Computed values

lanthanum iron gold carbide (La2FeAuC) (#123) by r2SCAN meta-GGA => volume-normalised absorption cross-section of a small spherical particle in water over 400–700 nm 23 μm²/μm³, volume-normalised absorption cross-section of a small spherical particle in water over 700–1350 nm 6.8 μm²/μm³
RhIr2Ga3 intermetallic (#123) by r2SCAN meta-GGA => volume-normalised absorption cross-section of a small spherical particle in water over 400–700 nm 15 μm²/μm³, volume-normalised absorption cross-section of a small spherical particle in water over 700–1350 nm 6.6 μm²/μm³
BaCa3Pt (Pmn21) by r2SCAN+rVV10 => volume-normalised absorption cross-section of a small spherical particle in water over 400–700 nm 52 μm²/μm³, volume-normalised absorption cross-section of a small spherical particle in water over 700–1350 nm 7.1 μm²/μm³
Fe4NiPt4 intermetallic (#139) by r2SCAN meta-GGA => volume-normalised absorption cross-section of a small spherical particle in water over 400–700 nm 12 μm²/μm³, volume-normalised absorption cross-section of a small spherical particle in water over 700–1350 nm 4.4 μm²/μm³
copper tin arsenide (Cu5SnAs) (#123) by r2SCAN meta-GGA => volume-normalised absorption cross-section of a small spherical particle in water over 400–700 nm 17 μm²/μm³, volume-normalised absorption cross-section of a small spherical particle in water over 700–1350 nm 7.7 μm²/μm³
rubidium aluminum tin silicide (Rb2Al2SnSi) (#99) by r2SCAN meta-GGA => volume-normalised absorption cross-section of a small spherical particle in water over 400–700 nm 9.0 μm²/μm³, volume-normalised absorption cross-section of a small spherical particle in water over 700–1350 nm 4.0 μm²/μm³
CaCuIn5 intermetallic (#123) by r2SCAN meta-GGA => volume-normalised absorption cross-section of a small spherical particle in water over 400–700 nm 12 μm²/μm³, volume-normalised absorption cross-section of a small spherical particle in water over 700–1350 nm 2.8 μm²/μm³
rubidium molybdenum sulfide (Rb2Mo9S11) (#167) by r2SCAN meta-GGA => volume-normalised absorption cross-section of a small spherical particle in water over 400–700 nm 8.0 μm²/μm³, volume-normalised absorption cross-section of a small spherical particle in water over 700–1350 nm 2.9 μm²/μm³
Sc3Zr8 intermetallic (#12) by r2SCAN meta-GGA => volume-normalised absorption cross-section of a small spherical particle in water over 400–700 nm 17 μm²/μm³, volume-normalised absorption cross-section of a small spherical particle in water over 700–1350 nm 4.7 μm²/μm³
ScHfCoRu intermetallic (#216) by r2SCAN meta-GGA => volume-normalised absorption cross-section of a small spherical particle in water over 400–700 nm 11 μm²/μm³, volume-normalised absorption cross-section of a small spherical particle in water over 700–1350 nm 5.7 μm²/μm³
YFe4In (F-43m) by r2SCAN meta-GGA => volume-normalised absorption cross-section of a small spherical particle in water over 400–700 nm 17 μm²/μm³, volume-normalised absorption cross-section of a small spherical particle in water over 700–1350 nm 6.6 μm²/μm³
Y3Au2In4 intermetallic (#12) by r2SCAN meta-GGA => volume-normalised absorption cross-section of a small spherical particle in water over 400–700 nm 16 μm²/μm³, volume-normalised absorption cross-section of a small spherical particle in water over 700–1350 nm 4.8 μm²/μm³
La3Ga3Al8 intermetallic (#71) by r2SCAN meta-GGA => volume-normalised absorption cross-section of a small spherical particle in water over 400–700 nm 11 μm²/μm³, volume-normalised absorption cross-section of a small spherical particle in water over 700–1350 nm 3.6 μm²/μm³
Sm4MgRh intermetallic (#216) by r2SCAN meta-GGA => volume-normalised absorption cross-section of a small spherical particle in water over 400–700 nm 16 μm²/μm³, volume-normalised absorption cross-section of a small spherical particle in water over 700–1350 nm 5.4 μm²/μm³
NiCuIn4 intermetallic (#140) by r2SCAN meta-GGA => volume-normalised absorption cross-section of a small spherical particle in water over 400–700 nm 11 μm²/μm³, volume-normalised absorption cross-section of a small spherical particle in water over 700–1350 nm 3.6 μm²/μm³
SrRh6SiP3 (#187) by r2SCAN meta-GGA => volume-normalised absorption cross-section of a small spherical particle in water over 400–700 nm 13 μm²/μm³, volume-normalised absorption cross-section of a small spherical particle in water over 700–1350 nm 5.2 μm²/μm³
ScNb6Sn5 intermetallic (#166) by r2SCAN meta-GGA => volume-normalised absorption cross-section of a small spherical particle in water over 400–700 nm 12 μm²/μm³, volume-normalised absorption cross-section of a small spherical particle in water over 700–1350 nm 4.8 μm²/μm³
magnesium arsenide (Mg4As3) (#220) by r2SCAN meta-GGA => volume-normalised absorption cross-section of a small spherical particle in water over 400–700 nm 5.6 μm²/μm³, volume-normalised absorption cross-section of a small spherical particle in water over 700–1350 nm 14 μm²/μm³
CsCd2 intermetallic (#74) by r2SCAN meta-GGA => volume-normalised absorption cross-section of a small spherical particle in water over 400–700 nm 22 μm²/μm³, volume-normalised absorption cross-section of a small spherical particle in water over 700–1350 nm 11 μm²/μm³
titanium ditelluride (#166) by r2SCAN+rVV10 => volume-normalised absorption cross-section of a small spherical particle in water over 400–700 nm 13 μm²/μm³, volume-normalised absorption cross-section of a small spherical particle in water over 700–1350 nm 9.3 μm²/μm³
ScHf3Mo8 (R3m) by r2SCAN meta-GGA => volume-normalised absorption cross-section of a small spherical particle in water over 400–700 nm 9.2 μm²/μm³, volume-normalised absorption cross-section of a small spherical particle in water over 700–1350 nm 3.0 μm²/μm³
CaLa2MgRu intermetallic (#123) by r2SCAN meta-GGA => volume-normalised absorption cross-section of a small spherical particle in water over 400–700 nm 28 μm²/μm³, volume-normalised absorption cross-section of a small spherical particle in water over 700–1350 nm 5.6 μm²/μm³
SrPdGa intermetallic (#14) by r2SCAN meta-GGA => volume-normalised absorption cross-section of a small spherical particle in water over 400–700 nm 26 μm²/μm³, volume-normalised absorption cross-section of a small spherical particle in water over 700–1350 nm 5.9 μm²/μm³
Nb2As (Pnma) by r2SCAN meta-GGA => volume-normalised absorption cross-section of a small spherical particle in water over 400–700 nm 14 μm²/μm³, volume-normalised absorption cross-section of a small spherical particle in water over 700–1350 nm 4.6 μm²/μm³
magnesium ruthenium platinum silicide (Mg4RuPtSi2) (#187) by r2SCAN meta-GGA => volume-normalised absorption cross-section of a small spherical particle in water over 400–700 nm 17 μm²/μm³, volume-normalised absorption cross-section of a small spherical particle in water over 700–1350 nm 4.4 μm²/μm³
RbK2Te3 (Cmcm) by r2SCAN+rVV10 => volume-normalised absorption cross-section of a small spherical particle in water over 400–700 nm 20 μm²/μm³, volume-normalised absorption cross-section of a small spherical particle in water over 700–1350 nm 0.57 μm²/μm³
Ca2Cu3ZnGa4 intermetallic (#115) by r2SCAN meta-GGA => volume-normalised absorption cross-section of a small spherical particle in water over 400–700 nm 28 μm²/μm³, volume-normalised absorption cross-section of a small spherical particle in water over 700–1350 nm 4.1 μm²/μm³
CaNiAl4 intermetallic (#63) by r2SCAN meta-GGA => volume-normalised absorption cross-section of a small spherical particle in water over 400–700 nm 14 μm²/μm³, volume-normalised absorption cross-section of a small spherical particle in water over 700–1350 nm 4.6 μm²/μm³
Ca2Zn3In5 intermetallic (#72) by r2SCAN meta-GGA => volume-normalised absorption cross-section of a small spherical particle in water over 400–700 nm 10 μm²/μm³, volume-normalised absorption cross-section of a small spherical particle in water over 700–1350 nm 4.6 μm²/μm³
YPd4CuGa2 (R-3m) by r2SCAN meta-GGA => volume-normalised absorption cross-section of a small spherical particle in water over 400–700 nm 26 μm²/μm³, volume-normalised absorption cross-section of a small spherical particle in water over 700–1350 nm 4.5 μm²/μm³
MgNbRh2 (Fm-3m) by r2SCAN meta-GGA => volume-normalised absorption cross-section of a small spherical particle in water over 400–700 nm 9.0 μm²/μm³, volume-normalised absorption cross-section of a small spherical particle in water over 700–1350 nm 6.4 μm²/μm³
LaGa4Al2 intermetallic (#71) by r2SCAN meta-GGA => volume-normalised absorption cross-section of a small spherical particle in water over 400–700 nm 10 μm²/μm³, volume-normalised absorption cross-section of a small spherical particle in water over 700–1350 nm 2.8 μm²/μm³